crystal & symmetry & theory & remark & result \\
\hline
MgCu2TiTe4 & I-4 & PBEsol & - & volume of the unit cell (16 atoms) 447.8 Å³ \\
SrScAg2Ga2 & P-3m1 & SevenNet-0 (machine-learned potential) & - & volume of the unit cell (Z = 1) 137.8 Å³ \\
InBi3 & Pm-3m & r2SCAN+rVV10 & - & volume of the unit cell 119.9 Å³; number of formula units Z 1; volume per atom 29.97 Å³ \\
ZrS3 & P21/m & GFN1-xTB (tight binding) & doubtful: it relaxed to a cell whose proportions differ from the given one's by over 8% & volume of the unit cell (8 atoms) 151.5 Å³ \\
CaGeO3 perovskite & Pnma & LAK & - & volume of the unit cell (Z = 4) 211.4 Å³; volume per atom 10.57 Å³ \\
Pd4Ni & I4/mmm & r2SCAN & - & volume of the unit cell 141.6 Å³; number of formula units Z 2 \\
CaZn2 & P63/mmc & r2SCAN & - & volume of the unit cell 232.9 Å³; number of atoms in the cell 12; volume per atom 19.41 Å³ \\
ScGe2As4 & P-3m1 & r2SCAN+rVV10 & - & volume of the unit cell (7 atoms) 165.3 Å³ \\
Pb3SrTa2O9 & P63/m & PBEsol & - & volume of the unit cell (Z = 2) 473.9 Å³; volume per atom 15.80 Å³ \\
WTeCl4 & P-1 & HSE06+D3(BJ) & - & volume of the unit cell (12 atoms) 314.1 Å³; volume per atom 26.17 Å³ \\
Cd4Al3GaAs4S4 & R3m & PBEsol & - & volume of the unit cell (hexagonal axes) 1130 Å³; number of formula units Z 3; volume per atom 23.54 Å³ \\
TaVO5 & I4mm & PW91 & - & volume of the unit cell (14 atoms) 241.7 Å³ \\
NaInSeTe & R3m & SCAN0 & - & volume of the unit cell (hexagonal axes, 12 atoms) 409.6 Å³ \\
Ru6GaGe & P-6m2 & HSE06 & - & volume of the unit cell 108.0 Å³; number of atoms in the cell 8 \\
ZrNbN2 & P4/mmm & PBEsol & - & volume of the unit cell 44.82 Å³; number of atoms in the cell 4; volume per atom 11.21 Å³ \\
Zr5Al2C3 & R-3m & PBEsol & - & volume of the unit cell (hexagonal axes, Z = 3) 485.9 Å³ \\